DFT results

1. tetragonal SmSF(001) deposited on cubic InP(100): r²SCAN+rVV10 with HSE06 band edges (remark: 4f levels left out) valence band offset ΔEv (positive if lower in InP) -1.83 eV, conduction band offset ΔEc (positive if lower in InP) -1.18 eV
2. rhombohedral Al2O3(01-12) deposited on cubic BeS(110): r²SCAN+rVV10 with HSE06 band edges valence band offset ΔEv (positive if lower in BeS) -2.96 eV, conduction band offset ΔEc (positive if lower in BeS) 1.15 eV
3. rhombohedral Sb2TeSe2(0001) deposited on hexagonal CdSe(10-10): r²SCAN+rVV10 with HSE06 band edges valence band offset ΔEv (positive if lower in CdSe) 0.71 eV
4. I-42d AgAlSe2(101) on F-43m CdSe(110): r²SCAN+rVV10 with HSE06 band edges valence band offset ΔEv (positive if lower in CdSe) 0.08 eV, conduction band offset ΔEc (positive if lower in CdSe) 1.00 eV
5. P63mc AlN(0001)A on P-3m1 CaMg2N2(0001): r²SCAN+rVV10 with HSE06 band edges valence band offset ΔEv (positive if lower in CaMg2N2) -1.60 eV, conduction band offset ΔEc (positive if lower in CaMg2N2) 0.739 eV
6. 4H-CdBr2(0001) [4H polytype] deposited on rhombohedral CuInO2(01-12): r²SCAN+rVV10 with HSE06 band edges valence band offset ΔEv (positive if lower in CuInO2) -2.57 eV, conduction band offset ΔEc (positive if lower in CuInO2) -0.372 eV
7. tetragonal SnO(001) deposited on cubic NaCl(100): r²SCAN+rVV10 with HSE06 band edges valence band offset ΔEv (positive if lower in NaCl) 3.34 eV, conduction band offset ΔEc (positive if lower in NaCl) -3.10 eV
8. P-421m BaS3(100) on R-3m Bi2Se3(0001): r²SCAN+rVV10 with HSE06 band edges valence band offset ΔEv (positive if lower in Bi2Se3) -0.0891 eV, conduction band offset ΔEc (positive if lower in Bi2Se3) 2.14 eV
9. foordite SnNb2O6(100) deposited on orthorhombic Si2N2O(100): r²SCAN+rVV10 with HSE06 band edges valence band offset ΔEv (positive if lower in Si2N2O) 2.96 eV, conduction band offset ΔEc (positive if lower in Si2N2O) -1.21 eV
10. rhombohedral Al2O3(0001) deposited on orthorhombic CaB2O4(001): r²SCAN+rVV10 with HSE06 band edges valence band offset ΔEv (positive if lower in CaB2O4) -0.135 eV, conduction band offset ΔEc (positive if lower in CaB2O4) 0.841 eV
11. hexagonal BN(0001) deposited on tetragonal GeO2(110): r²SCAN+rVV10 with HSE06 band edges valence band offset ΔEv (positive if lower in GeO2) 2.72 eV, conduction band offset ΔEc (positive if lower in GeO2) 4.49 eV
12. cubic AlAs(100) deposited on tetragonal Cu2CdGeSe4(001): r²SCAN+rVV10 with HSE06 band edges valence band offset ΔEv (positive if lower in Cu2CdGeSe4) 0.632 eV, conduction band offset ΔEc (positive if lower in Cu2CdGeSe4) 1.78 eV
13. cubic GaP(110) deposited on tetragonal AlInP2(100) [zincblende (110)], fit 3: r²SCAN+rVV10 with dielectric-dependent hybrid r²SCAN band edges (remark: this method missed its lab check) valence band offset ΔEv (positive if lower in AlInP2) 0.19 eV, conduction band offset ΔEc (positive if lower in AlInP2) 0.12 eV
14. orthorhombic Cu3AsS4(110) deposited on orthorhombic AgCu2PS4(110): r²SCAN+rVV10 with HSE06 band edges valence band offset ΔEv (positive if lower in AgCu2PS4) 0.33 eV, conduction band offset ΔEc (positive if lower in AgCu2PS4) -1.20 eV
15. I-42d CuAlSe2(110) on I-42d ZnSiAs2(110): r²SCAN+rVV10 with dielectric-dependent hybrid r²SCAN band edges (remark: not checked against measurements) valence band offset ΔEv (positive if lower in ZnSiAs2) -0.61 eV, conduction band offset ΔEc (positive if lower in ZnSiAs2) 0.18 eV
16. cubic AlAs(110) deposited on cubic GeTe(100): r²SCAN+rVV10 with HSE06 band edges valence band offset ΔEv (positive if lower in GeTe) -1.19 eV, conduction band offset ΔEc (positive if lower in GeTe) 0.512 eV
17. cubic AlAs(110) deposited on GaSe(0001) [P63/mmc]: r²SCAN+rVV10 with HSE06 band edges valence band offset ΔEv (positive if lower in GaSe) -0.24 eV, conduction band offset ΔEc (positive if lower in GaSe) -0.06 eV
18. hexagonal MoSe2(0001) deposited on antifluorite K2Te(111): r²SCAN+rVV10 with HSE06 band edges valence band offset ΔEv (positive if lower in K2Te) -0.60 eV, conduction band offset ΔEc (positive if lower in K2Te) -1.98 eV
19. P4/nmm WO3(001) on C2/c BiVO4(010): r²SCAN+rVV10 with HSE06 band edges valence band offset ΔEv (positive if lower in BiVO4) -1.61 eV, conduction band offset ΔEc (positive if lower in BiVO4) -3.08 eV
20. α-CaF2(111) deposited on CaFe2O4-type SrY2O4(100), fit 2: r²SCAN+rVV10 with HSE06 band edges valence band offset ΔEv (positive if lower in SrY2O4) -4.26 eV, conduction band offset ΔEc (positive if lower in SrY2O4) -0.0656 eV
21. P4mm PbTiO3(100) on F-43m BN(100): r²SCAN+rVV10 with HSE06 band edges valence band offset ΔEv (positive if lower in BN) -0.55 eV, conduction band offset ΔEc (positive if lower in BN) -3.48 eV
22. orthorhombic Pb2OClF(111) deposited on β-Li3Sb(111): r²SCAN+rVV10 with HSE06 band edges valence band offset ΔEv (positive if lower in Li3Sb) -3.40 eV, conduction band offset ΔEc (positive if lower in Li3Sb) -1.09 eV
23. Fm-3m TmN(100) on I-42m Ag2BaGeS4(001): r²SCAN+rVV10 with HSE06 band edges (remark: 4f levels left out) valence band offset ΔEv (positive if lower in Ag2BaGeS4) 0.53 eV, conduction band offset ΔEc (positive if lower in Ag2BaGeS4) -0.17 eV
24. tetragonal Li2CN2(101) deposited on rhombohedral GeTe(11-20): r²SCAN+rVV10 with HSE06 band edges valence band offset ΔEv (positive if lower in GeTe) -1.49 eV, conduction band offset ΔEc (positive if lower in GeTe) 2.72 eV
25. tetragonal Sr3Ti2O7(001) deposited on rhombohedral SbI3(01-12): r²SCAN+rVV10 with HSE06 band edges valence band offset ΔEv (positive if lower in SbI3) 0.93 eV, conduction band offset ΔEc (positive if lower in SbI3) 2.19 eV
26. Fm-3m BaO(100) on P21/c Ba3As14(010): r²SCAN+rVV10 with HSE06 band edges valence band offset ΔEv (positive if lower in Ba3As14) -0.150 eV, conduction band offset ΔEc (positive if lower in Ba3As14) 1.32 eV
27. cubic ZnSe(100) deposited on tetragonal ZnSnP2(100), fit 2: r²SCAN+rVV10 with dielectric-dependent hybrid r²SCAN band edges (remark: not checked against measurements) valence band offset ΔEv (positive if lower in ZnSnP2) -0.44 eV, conduction band offset ΔEc (positive if lower in ZnSnP2) 0.53 eV
28. tetragonal ZnGeAs2(101) deposited on hexagonal BeO(10-10): r²SCAN+rVV10 with HSE06 band edges valence band offset ΔEv (positive if lower in BeO) 3.98 eV, conduction band offset ΔEc (positive if lower in BeO) -4.59 eV
29. cubic GaN(110) deposited on tetragonal BaO2(001), fit 2: r²SCAN+rVV10 with HSE06 band edges valence band offset ΔEv (positive if lower in BaO2) -0.0501 eV, conduction band offset ΔEc (positive if lower in BaO2) -0.903 eV
30. sulvanite-type Cu3TaTe4(100) deposited on cubic PbSe(100): r²SCAN+rVV10 with HSE06 band edges valence band offset ΔEv (positive if lower in PbSe) -0.546 eV, conduction band offset ΔEc (positive if lower in PbSe) 0.776 eV
31. hexagonal MoSe2(0001) deposited on rhombohedral Sb2Te3(0001): r²SCAN+rVV10 with HSE06 band edges valence band offset ΔEv (positive if lower in Sb2Te3) -0.458 eV, conduction band offset ΔEc (positive if lower in Sb2Te3) 0.731 eV
32. tetragonal ZnSnP2(100) deposited on tetragonal ZnGeAs2(100), fit 2: r²SCAN+rVV10 with HSE06 band edges (remark: not checked against measurements) valence band offset ΔEv (positive if lower in ZnGeAs2) -0.49 eV, conduction band offset ΔEc (positive if lower in ZnGeAs2) 0.21 eV